When PdSe₂I₆ in P1̄ is calculated with optB86b-vdW, the magnetic moment per formula unit is 0.00 μB.
When Lu7ScHf6N14 in P1 is calculated with r2SCAN meta-GGA, the magnetic moment per formula unit is 0.00 μB.
When fresnoite-type Rb₂V₃O₈ is calculated with r2SCAN meta-GGA (remark: the magnetic order is undecided), the magnetic moment per formula unit is 1.00 μB.
We ran r2SCAN meta-GGA on Ag3CuRu2 in Amm2 (remark: another spin order may be lower) and found that its magnetic moment per formula unit is 3.97 μB.
When TiFe₂Co₂Au in Imm2 is calculated with rev-vdW-DF2 (remark: doubtful; another spin order may be lower), the magnetic moment per formula unit is 6.37 μB.
When SrAl3Si in I4mm is calculated with r2SCAN meta-GGA, the magnetic moment per formula unit is 0.00 μB.
We ran SOGGA on Co2Pt3Ni2 in I4mm (remark: another spin order may be lower) and found that its magnetic moment per formula unit is 5.97 μB.
When MgCoAl₄O₈ in F4̄3m is calculated with r2SCAN meta-GGA (remark: another spin order may be lower), the magnetic moment per formula unit is 3.00 μB.
When Sr₂MnReO₆ in Fm3̄m is calculated with DFT (PBEsol) (remark: doubtful), the magnetic moment per formula unit is 1.68 μB.
When Sn₄Os₃O₁₄ in Cmmm is calculated with r2SCAN meta-GGA, the magnetic moment per formula unit is 0.14 μB.
We ran r2SCAN meta-GGA on MoTcSi in Pnma and found that its magnetic moment per formula unit is 0.00 μB.
When Ti2V5W2Cd5 in P4/mmm is calculated with r2SCAN meta-GGA, the magnetic moment per formula unit is 0.00 μB.